First-principles data

r²SCAN gives Mg$_{4}$B$_{6}$O$_{12}$Se in I$\bar{4}$3m a nearest neighbours (B–O) of 1.48 Å, a nearest neighbours (Mg–O) of 1.96 Å and a nearest neighbours (Mg–Se) of 2.50 Å.
r²SCAN gives Y$_{7}$Te in Cmcm a nearest neighbours (Y–Te) of 3.16 Å and a nearest neighbours (Y–Y) of 3.42 Å.
r²SCAN gives LuMn$_{6}$Sn$_{6}$ in P6/mmm a nearest neighbours (Mn–Sn) of 2.76 Å and a nearest neighbours (Lu–Sn) of 3.05 Å.
r²SCAN predicts that Sc$_{8}$CTe$_{3}$S$_{3}$ in R$\bar{3}$m has a nearest neighbours (Sc–C) of 2.29 Å, a nearest neighbours (Sc–S) of 2.53 Å and a nearest neighbours (Sc–Te) of 2.93 Å.
r²SCAN predicts that Sc2PdAu in P4/mmm has a nearest neighbours (Sc–Au) of 2.89 Å and a nearest neighbours (Sc–Pd) of 2.89 Å.
r²SCAN gives Pd3Au13 in Amm2 a nearest neighbours (Pd–Au) of 2.84 Å and a nearest neighbours (Au–Au) of 2.85 Å.
r²SCAN+U gives silver cobalt aluminum fluoride (Ag2CoAlF7) in No. 2 a nearest neighbours (Al–F) of 1.80 Å, a nearest neighbours (Co–F) of 2.02 Å and a nearest neighbours (Ag–F) of 2.36 Å.
r²SCAN+rVV10 gives Y$_{6}$FeBi$_{2}$ in P$\bar{6}$2m a nearest neighbours (Y–Fe) of 2.88 Å and a nearest neighbours (Y–Bi) of 3.26 Å.
r²SCAN gives PrRu4Sb12 in Im-3 a nearest neighbours (Ru–Sb) of 2.63 Å and a nearest neighbours (Pr–Sb) of 3.51 Å.
r²SCAN gives MoCr in Imma a nearest neighbours (Mo–Mo) of 2.61 Å and a nearest neighbours (Mo–Cr) of 2.63 Å.
r²SCAN predicts that ZrBeHg in Cmcm has a nearest neighbours (Be–Be) of 2.12 Å, a nearest neighbours (Be–Hg) of 2.50 Å and a nearest neighbours (Zr–Be) of 2.64 Å.
r²SCAN+rVV10 predicts that C6H6Li2O6 in C2/m has a nearest neighbours (H–O) of 0.98 Å, a nearest neighbours (H–C) of 1.09 Å, a nearest neighbours (C–O) of 1.25 Å and a nearest neighbours (Li–O) of 1.91 Å.
r²SCAN predicts that RhPd4In5 in P4/mmm has a nearest neighbours (Rh–In) of 2.79 Å and a nearest neighbours (Pd–In) of 2.82 Å.
r²SCAN gives CaLa14Mg in P4/mmm a nearest neighbours (La–La) of 3.67 Å, a nearest neighbours (Ca–La) of 3.75 Å and a nearest neighbours (La–Mg) of 3.75 Å.
r²SCAN predicts that LaZn in Pmma has a nearest neighbours (La–Zn) of 3.18 Å.
r²SCAN predicts that ScVO$_{4}$ in C2/m has a nearest neighbours (V–O) of 1.65 Å and a nearest neighbours (Sc–O) of 2.00 Å.
r²SCAN+rVV10 predicts that C$_{4}$H$_{8}$CuO$_{6}$ in P$\bar{1}$ has a nearest neighbours (H–O) of 0.97 Å, a nearest neighbours (H–C) of 1.09 Å, a nearest neighbours (C–O) of 1.26 Å and a nearest neighbours (Cu–O) of 1.95 Å.
r²SCAN predicts that La$_{4}$YGa$_{5}$ in P4/mmm has a nearest neighbours (Y–Ga) of 3.08 Å and a nearest neighbours (La–Ga) of 3.25 Å.
r²SCAN+rVV10 predicts that Cd5Se4S in P3m1 has a nearest neighbours (Cd–S) of 2.54 Å and a nearest neighbours (Cd–Se) of 2.63 Å.
r²SCAN gives Sr2CaZn2 in P4/mbm a nearest neighbours (Zn–Zn) of 2.62 Å, a nearest neighbours (Ca–Zn) of 3.35 Å and a nearest neighbours (Sr–Zn) of 3.43 Å.
r²SCAN gives Sc$_{8}$CoGa$_{2}$ in C2/m a nearest neighbours (Sc–Co) of 2.60 Å and a nearest neighbours (Sc–Ga) of 2.76 Å.
r²SCAN gives YAuZn$_{11}$ in C2/m a nearest neighbours (Zn–Zn) of 2.54 Å, a nearest neighbours (Au–Zn) of 2.58 Å and a nearest neighbours (Y–Zn) of 3.14 Å.
r²SCAN predicts that Ca$_{3}$AuAl$_{3}$Sn$_{2}$ in P$\bar{6}$2m has a nearest neighbours (Au–Al) of 2.79 Å, a nearest neighbours (Al–Sn) of 2.91 Å and a nearest neighbours (Ca–Au) of 3.02 Å.
r²SCAN+rVV10 gives Y$_{7}$P$_{3}$ in P6$_{3}$mc a nearest neighbours (Y–P) of 2.84 Å.
r²SCAN predicts that Ti$_{4}$TaNi$_{5}$Sn$_{5}$ in R3m has a nearest neighbours (Ti–Ni) of 2.52 Å, a nearest neighbours (Ni–Sn) of 2.54 Å and a nearest neighbours (Ta–Ni) of 2.54 Å.
r²SCAN predicts that DyCuAs$_{2}$ in P4/nmm has a nearest neighbours (Cu–As) of 2.49 Å, a nearest neighbours (As–As) of 2.74 Å and a nearest neighbours (Dy–As) of 2.93 Å.
r²SCAN gives YAu$_{6}$Sn in C2/m a nearest neighbours (Au–Au) of 2.89 Å, a nearest neighbours (Au–Sn) of 2.90 Å and a nearest neighbours (Y–Au) of 2.99 Å.
r²SCAN predicts that TaPdPt$_{2}$ in Pmmn has a nearest neighbours (Ta–Pt) of 2.76 Å and a nearest neighbours (Pd–Pt) of 2.77 Å.
r²SCAN gives Y3ZrCo8 in R3m a nearest neighbours (Co–Co) of 2.47 Å, a nearest neighbours (Y–Co) of 2.90 Å and a nearest neighbours (Zr–Co) of 2.90 Å.
r²SCAN predicts that K$_{2}$HgPdF$_{6}$ in P2$_{1}$/c has a nearest neighbours (Pd–F) of 1.97 Å, a nearest neighbours (Hg–F) of 2.06 Å and a nearest neighbours (K–F) of 2.62 Å.
r²SCAN gives V$_{2}$MoCo$_{9}$ in P4/mmm a nearest neighbours (Co–Co) of 2.48 Å, a nearest neighbours (V–Co) of 2.48 Å and a nearest neighbours (Mo–Co) of 2.50 Å.
r²SCAN predicts that CaLaY$_{2}$Ru in P4/mmm has a nearest neighbours (La–Ru) of 2.76 Å, a nearest neighbours (Y–Ru) of 2.76 Å and a nearest neighbours (Ca–La) of 3.90 Å.